DFT results

crystal & symmetry & theory & static permittivity \\
\hline
Ba3Ge6O12N2 & P-3, No. 147 & r2SCAN & 11.9 \\